Q: What does r2SCAN meta-GGA give for monoclinic Zn₄SSeTe₂ (Cm) (uniaxially strained by -3% along [010])?
A: The mean atomic volume is 24.4 Å3/atom.

Q: What does r2SCAN+rVV10 give for C7H14Cl2O3 (Pmn21)?
A: The electron effective mass for density of states calculations is 6.9 m0, the effective density of states at the conduction band edge at 300 K is 4.5e+20 cm^-3, the energy difference between the first and second conduction bands is 0.00 eV, the hole mass is 2.1 m0, the hole density-of-states effective mass is 7.9 m0 and the N$_{v}$ at 300 K is 5.6e+20 cm^-3.